r²SCAN predicts that FrPtTl (No. 12) has an interband part of Im ε(ω) at a photon energy of 0.5 eV of 16, an interband part of Im ε(ω) at a photon energy of 0.75 eV of 14, an interband part of Im ε(ω) at a photon energy of 1 eV of 13, an interband part of Im ε(ω) at a photon energy of 1.25 eV of 19, an interband part of Im ε(ω) at a photon energy of 1.5 eV of 15 and an interband part of Im ε(ω) at a photon energy of 2 eV of 12.

r²SCAN predicts that FeNi2CuN (No. 123) has an interband part of Im ε(ω) at a photon energy of 0.5 eV of 59, an interband part of Im ε(ω) at a photon energy of 0.75 eV of 40, an interband part of Im ε(ω) at a photon energy of 1 eV of 28, an interband part of Im ε(ω) at a photon energy of 1.25 eV of 32, an interband part of Im ε(ω) at a photon energy of 1.5 eV of 26 and an interband part of Im ε(ω) at a photon energy of 2 eV of 14.